Computed values

r2SCAN+U predicts that Sr5MnFe4O10 (Fmmm) has a Mn–O nearest-neighbor distance of 1.91 Å, a Fe–O nearest-neighbor distance of 1.97 Å and a Sr–O nearest-neighbor distance of 2.64 Å.
r2SCAN+rVV10 predicts that Cs3Ge2Br9 (P3m1) has an E above hull of 0.0 meV per atom, a cohesive energy of 2.99 eV atom⁻¹ and a density of 4.48 g cm⁻³.
r2SCAN meta-GGA predicts that thallium(I) iodate (R3m) has a Fröhlich coupling constant α for electrons of 3.73, an electron polaron stabilization energy of 90 meV, a m*_pol (electron) of 1.3 m_e, a Fröhlich coupling constant α for holes of 7.26 and a mean LO phonon frequency ω_LO of 23 meV.
HSE06 hybrid DFT predicts that Na in an interstitial position in amorphous Ta2O5 (remark: this method failed its lab check; a learned potential made the glass; the carrier often lies away from the defect) has a standard deviation of the (+1/0) trap level above E_V among sites of 0.16 eV.
r2SCAN+rVV10 predicts that Tl2NbSe2 (R3m) has an E_form of -0.65 eV atom⁻¹.
r2SCAN meta-GGA predicts that La4CoInSb (Cmcm) has a calculated band gap of 0.00 eV.
r2SCAN meta-GGA predicts that La7Mg3Rh2 (Cm) has a La–Rh nearest-neighbor distance of 2.88 Å, a Mg–Mg nearest-neighbor distance of 3.14 Å and a La–Mg nearest-neighbor distance of 3.28 Å.
r2SCAN meta-GGA predicts that PtAu5Zn6 (Immm) has a Pt 5d projected DOS at the Fermi level (states/eV per Pt atom) of 0.22, an Au 5d projected DOS at the Fermi level (states/eV per Au atom) of 0.057 and a Zn 3d projected DOS at the Fermi level (states/eV per Zn atom) of 0.005.
r2SCAN meta-GGA predicts that LuWO4 (Cmmm) has a θ_D from elastic constants of 431.1 K.
HSE06+BSE predicts that RuAg2O2F4 (C2/m) has an excitation energy of the lowest-lying bright excitonic state of 1.157 eV.
r2SCAN+U predicts that ZnCo2SbO6 (P1) (evaluated at temperature T = 300 K) has a median mean free path Λ of thermal energy carriers of 37 nm, a median group velocity of heat-carrying phonons of 3.3 km/s and a median lifetime of the phonons responsible for heat conduction of 10 ps.
r2SCAN with HSE06 band edges predicts that substitutional F on the O site in barium metasilicate (R-3m) (lattice site 18h, frac. coords 0.14 0.86 0.56, in the growth limit where the defect forms most readily) (remark: further charges may be stable) has a formation energy (E_F = E_g/2) of -0.24 eV.
SCAN0 predicts that hydrogen bromide phase III (Cmc21) (at 1 GPa) has a calculated smallest direct gap of 6.980 eV.
HSE06 hybrid DFT predicts that Pb2H3Br (P-3m1) has a calculated band gap of 0.23 eV.
r2SCAN + SOC gives holes in B2 ScIr (Pm-3m) (remark: The undoped crystal's own electrons and holes change the coefficient by 10 μV/K or more up to 10²⁰ per cm³ at 300 K, up to 10²¹ at 600 K and up to 10²¹ at 900 K, and the second set's often at heavier doping and lower temperature too. Those values, of which some even have their sign reversed, hang on the overlap, and on giving electrons and holes the same relaxation time. HSE06 gives these bands no gap) a thermoelectric power (TEP) at 900 K with doping of 1e+18 per cubic centimetre of -13 μV K⁻¹, a thermoelectric power (TEP) at 900 K with doping of 1e+19 per cubic centimetre of -12 μV K⁻¹, a thermoelectric power (TEP) at 900 K with doping of 1e+20 per cubic centimetre of -8 μV K⁻¹ and a thermoelectric power (TEP) at 900 K with doping of 1e+21 per cubic centimetre of 24 μV K⁻¹.
HSE06 hybrid DFT gives Mn2O3F (Amm2) a calculated band gap of 1.71 eV.